{"compound": "V8AlN9", "space_group": "P63/mmc", "method": "DFT-r2SCAN", "formation energy [eV/atom]": -1.35}
{"compound": "TiSeO3F2", "space_group": "P21/c", "method": "r2SCAN+rVV10", "formation energy [eV/atom]": -2.39}
{"compound": "Li2Pb3NpS6", "space_group": "C2/m", "method": "DFT-r2SCAN", "formation energy [eV/atom]": -1.18}
{"compound": "CdPb3S2Se2", "space_group": "R3m", "method": "SevenNet-0 (machine-learned potential)", "formation energy [eV/atom]": -0.54}
{"compound": "PbZnH6", "space_group": "R-3m", "method": "vdW-DF-cx", "remark": "doubtful: it includes the strain energy of another functional's geometry", "formation energy [eV/atom]": 0.52}
{"compound": "Al2Fe3Si", "space_group": "P-3m1", "method": "SevenNet-l3i5 (machine-learned potential)", "formation energy [eV/atom]": -0.46}
{"compound": "Bi2PdLa5", "space_group": "Pnma", "method": "r2SCAN+rVV10", "formation energy [eV/atom]": -0.89}
{"compound": "Al3NiIrRu", "space_group": "P4mm", "method": "DFT-r2SCAN", "formation energy [eV/atom]": -0.85}